Calculated properties

1. FeCoNiIr (Pmmm): r²SCAN E_above_hull 45 meV/atom, cohesive energy per atom 5.37 eV per atom, density of states at the Fermi level 0.81 per eV per atom, unrenormalised electronic heat capacity coefficient 7.68 mJ/(mol K²), ρ_calc 12.57 g/cm3, formation energy with SOC -0.080 eV per atom
2. trigonal CeNi2P2Sr (P-3m1): r²SCAN E_above_hull 9 meV/atom, cohesive energy per atom 4.77 eV per atom, density of states at the Fermi level 0.97 per eV per atom, unrenormalised electronic heat capacity coefficient 13.68 mJ/(mol K²), ρ_calc 6.00 g/cm3
3. orthorhombic BrCoTe (Pmmn), 2D slab, 1L: PBEsol+DMFT electronic specific heat coefficient 3.147 mJ/(mol K²)
4. tetragonal Nb2PtTa3 (P4/mmm): r²SCAN E_above_hull 95 meV/atom, cohesive energy per atom 7.31 eV per atom, density of states at the Fermi level 0.77 per eV per atom, unrenormalised electronic heat capacity coefficient 10.92 mJ/(mol K²), ρ_calc 14.6 g/cm3, formation energy with SOC -0.245 eV per atom
5. tetragonal CaIrSi3 (I4mm): r2SCAN, quasi-harmonic to first order, at constant pressure, with the electrons' part, if any r2SCAN isobaric heat capacity at room temperature 115.0 J/(mol K)
6. tetragonal Mg2Pt3Zr (P4/mmm): r²SCAN E_above_hull 57 meV/atom, cohesive energy per atom 5.31 eV per atom, density of states at the Fermi level 0.35 per eV per atom, unrenormalised electronic heat capacity coefficient 4.92 mJ/(mol K²), ρ_calc 12.25 g/cm3, formation energy with SOC -0.922 eV per atom
7. monoclinic In3N3Y2Zr4 (C2/c): r²SCAN E_above_hull 23 meV/atom, cohesive energy per atom 5.62 eV per atom, density of states at the Fermi level 0.30 per eV per atom, unrenormalised electronic heat capacity coefficient 8.4 mJ/(mol K²), ρ_calc 6.93 g/cm3
8. tetragonal CoGa3 (P4_2/mnm): r²SCAN isobaric heat capacity at room temperature 95.6 J/(mol K), gravimetric heat capacity (T = 300 K) 0.356 J/(g K), Cel 0.8 J/(mol K)
9. orthorhombic HfO8Si2Sn (Cmmm): PET-OMAD-S (machine-learned potential) min. optical phonon freq. at Γ (imag. as negative) 84.16 cm⁻¹, αV/3 (300 K) 4.450 ppm/K, Grüneisen γ(300 K) 1.125, CP(T = 300 K) 208.8 J/(mol K), S at 298.15 K 176.3 J/(mol K)
10. tetragonal Pd9PtY2 (P4/mmm): r²SCAN E_above_hull 38 meV/atom, cohesive energy per atom 4.81 eV per atom, density of states at the Fermi level 0.70 per eV per atom, unrenormalised electronic heat capacity coefficient 19.8 mJ/(mol K²), ρ_calc 11.2 g/cm3, formation energy with SOC -0.578 eV per atom
11. tetragonal Mn2PtZr3 (P4/mmm): r²SCAN E_above_hull 133 meV/atom, cohesive energy per atom 5.23 eV per atom, density of states at the Fermi level 1.00 per eV per atom, unrenormalised electronic heat capacity coefficient 14.10 mJ/(mol K²), ρ_calc 8.59 g/cm3, formation energy with SOC -0.361 eV per atom
12. monoclinic CdCuInS3 (Cm): GGA-PBEsol min. optical phonon freq. at Γ (imag. as negative) 53.17 cm⁻¹, αV/3 (300 K) 5.542 ppm/K, Grüneisen γ(300 K) 0.673, CP(T = 300 K) 138.30 J/(mol K), S at 298.15 K 208.02 J/(mol K)
13. orthorhombic BCo6Ge2 (Amm2): r²SCAN E_above_hull 84 meV/atom, cohesive energy per atom 4.73 eV per atom, density of states at the Fermi level 0.58 per eV per atom, unrenormalised electronic heat capacity coefficient 12.33 mJ/(mol K²), ρ_calc 8.80 g/cm3
14. trigonal In4Li5 (P-3m1): r²SCAN E_above_hull 0.0 meV/atom, cohesive energy per atom 2.32 eV per atom, density of states at the Fermi level 0.15 per eV per atom, unrenormalised electronic heat capacity coefficient 3.24 mJ/(mol K²), ρ_calc 4.72 g/cm3
15. amorphous 72.2Al2O3–13Ta2O5–14.8ZrO2 (mol%): r2SCAN+rVV10 (remark: a learned potential made the glass) vibrational entropy at room temperature 1.77 k_B per atom, ZPE 85.9 meV/atom
16. monoclinic CuLa4O7 (C2/m): r²SCAN constant-volume heat capacity (Cv, 50 K) 52 J/(mol K), constant-volume heat capacity (Cv, 100 K) 127 J/(mol K), constant-volume heat capacity (Cv, 200 K) 217 J/(mol K), constant-volume heat capacity (Cv, 298 K) 256 J/(mol K), constant-volume heat capacity (Cv, 600 K) 287 J/(mol K), constant-volume heat capacity (Cv, 1000 K) 295 J/(mol K)
17. LaCuO3 (R-3c), +2.4% uniaxial strain along [0001], other dimensions held: PBEsol+DMFT electronic specific heat coefficient 3.595 mJ/(mol K²)
18. orthorhombic silver metasilicate (Ag2SiO3) (P2_12_12_1): r2SCAN, harmonic, at constant volume CV(298 K) from r2SCAN harmonic phonons 112.2 J/(mol K); vs measured: Ag2SiO3 (amorphous): heat capacity 30.36 cal/(mol K) (298 K)
19. monoclinic SeSnTe (C2/m): r2SCAN+rVV10 vibrational contribution to the entropy at 50 K 22.8 J/(mol K), vibrational contribution to the entropy at 100 K 55.5 J/(mol K), vibrational contribution to the entropy at 200 K 100.8 J/(mol K), vibrational contribution to the entropy at 298 K 129.6 J/(mol K), vibrational contribution to the entropy at 600 K 180.9 J/(mol K), vibrational contribution to the entropy at 1000 K 219.0 J/(mol K)
20. monoclinic In6Pt7RhSc2 (Pm): PBEsol+DMFT (remark: doubtful: the cells may differ in a second way, such as a distortion that only some of them made, so their differences needn't come from the stated change) electronic specific heat coefficient 16.11 mJ/(mol K²)
21. rhombohedral cadmium orthosilicate (Cd2SiO4) (R-3): harmonic phonons in HSE06 (as a correction to r2SCAN's) (remark: relaxed again to a volume 9% larger than its try's) HSE06 vibrational entropy S_vib at 298 K 159.6 J/(mol K), isochoric phonon heat capacity at 298 K (harmonic, HSE06 hybrid functional) 127.4 J/(mol K), high-to-low edge ratio of the lowest-lying vibrational band gap with the HSE06 hybrid functional (1 for a gapless spectrum) 1.11, highest zone-centre mode wavenumber from HSE06 neglecting LO/TO splitting 963 cm⁻¹, minimum phonon frequency ω_min from the HSE06 hybrid functional (negative if imaginary, otherwise 0) 0 cm⁻¹, minimum Γ-point optical mode frequency with the HSE06 hybrid functional (imaginary modes negative) 37 cm⁻¹
22. orthorhombic Ba2N18Sr4W6Y3 (Immm): r2SCAN, harmonic, at constant volume CV(298 K) from r2SCAN harmonic phonons 650 J/(mol K)
23. rhombohedral B3Be3F4NaO9Sr3 (R3m): r²SCAN vibrational contribution to the entropy at 50 K 32 J/(mol K), vibrational contribution to the entropy at 100 K 110 J/(mol K), vibrational contribution to the entropy at 200 K 271 J/(mol K), vibrational contribution to the entropy at 298 K 407 J/(mol K), vibrational contribution to the entropy at 600 K 715 J/(mol K), vibrational contribution to the entropy at 1000 K 980 J/(mol K)
24. triclinic IrO6Pb2Tl2 (P-1): r²SCAN E_above_hull 92 meV/atom, cohesive energy per atom 4.01 eV per atom, density of states at the Fermi level 0.02 per eV per atom, unrenormalised electronic heat capacity coefficient 0.7 mJ/(mol K²), ρ_calc 9.20 g/cm3, formation energy with SOC -0.860 eV per atom